Q: What does HSE06 hybrid DFT give for LuInV2O8 [I-4m2, #119]?
A: The unit-cell volume (24 atoms) is 299.6 Å³ and the volume per atom is 12.48 Å³.

Q: What does MS-PBEl give for rock-salt MgS [Fm-3m, #225]?
A: The unit-cell volume is 143.0 Å³, the number of formula units Z is 4 and the volume per atom is 17.88 Å³.

Q: What does HSE06 hybrid DFT give for Ca2Bi2Se5 [P-3m1, #164]?
A: The unit-cell volume is 262.7 Å³ and the number of atoms in the cell is 9.

Q: What does r2SCAN+U give for GeV2O6 [P-1, #2]?
A: The unit-cell volume (Z = 1) is 93.06 Å³.

Q: What does MACE-MPA-0 (machine-learned potential) give for Hf2GaO [Cm, #8] (remark: doubtful: it relaxed to a cell whose proportions differ from the given one's by over 8%)?
A: The unit-cell volume (8 atoms) is 126.1 Å³.

Q: What does HSE06 hybrid DFT give for ThOsH6 [R-3m]?
A: The unit-cell volume (hexagonal axes) is 204.5 Å³, the number of formula units Z is 3 and the volume per atom is 8.520 Å³.

Task: estimate the optPBE-vdW result for BeHg3S2Se2 [Fmm2, #42].
Answer: unit-cell volume (32 atoms) 807.3 Å³

Task: estimate the r2SCAN+rVV10 result for CuSnTaS5 [P2_1/m, #11].
Answer: unit-cell volume 334.4 Å³ and number of formula units Z 2

Task: estimate the PBE+D3(BJ) result for Al2NP [R3m].
Answer: unit-cell volume (hexagonal axes, Z = 3) 180.4 Å³

Task: estimate the MACE-MPA-0 (machine-learned potential) result for ZnCu2Ag12 [Immm].
Answer: unit-cell volume (30 atoms) 512.1 Å³

Task: estimate the DFT (PBE) result for WTa3 [P4/mmm].
Answer: unit-cell volume 70.34 Å³, number of formula units Z 1 and volume per atom 17.59 Å³

Task: estimate the Stillinger-Weber (force field) result for HgCdSeTe [P-4m2, #115].
Answer: unit-cell volume 246.3 Å³ and number of formula units Z 2

Task: estimate the rMS-RPBEl result for Ca2Au3Si [Pmm2, #25].
Answer: unit-cell volume 134.2 Å³ and number of formula units Z 1

Q: What does r2SCAN meta-GGA give for UMnZn2 [P2_1/m, #11]?
A: The unit-cell volume (Z = 2) is 129.8 Å³.

Q: What does HSE06 hybrid DFT give for La4BiAsSb2 [P2/m]?
A: The unit-cell volume (8 atoms) is 271.1 Å³ and the volume per atom is 33.88 Å³.

Task: estimate the r2SCAN+rVV10 result for Hg3CdTe4 [P-43m, #215].
Answer: unit-cell volume 277.8 Å³ and number of formula units Z 1

Task: estimate the PET-MAD-S 1.6 (machine-learned potential) result for MgO [P4_2/mnm, #136].
Answer: unit-cell volume 98.92 Å³ and number of formula units Z 4

Q: What does DFT-LDA give for Ga2SbF [P-6m2, #187]?
A: The unit-cell volume (8 atoms) is 183.3 Å³.

Task: estimate the r2SCAN meta-GGA result for bcc Nb.
Answer: unit-cell volume (2 atoms) 36.59 Å³ and volume per atom 18.29 Å³

Q: What does r2SCAN meta-GGA give for Rb2Cu2TeS [P2_1/m, #11]?
A: The unit-cell volume is 382.9 Å³, the number of formula units Z is 2 and the volume per atom is 31.91 Å³.

Task: estimate the DFT (PBEsol) result for Mg2AlNb6C3 [Cm, #8] (remark: doubtful: it relaxed to a cell whose proportions differ from the given one's by over 8%).
Answer: unit-cell volume (Z = 2) 364.2 Å³

Q: What does DFT (PBEsol) give for Ta3Co7FeAl [P3m1]?
A: The unit-cell volume is 144.1 Å³ and the number of atoms in the cell is 12.

Q: What does PET-MAD-S 1.6 (machine-learned potential) give for LaPd2Sb2 [P4/nmm]?
A: The unit-cell volume is 229.2 Å³ and the number of atoms in the cell is 10.

Task: estimate the vdW-DF result for WN [P63/mmc].
Answer: unit-cell volume (4 atoms) 43.02 Å³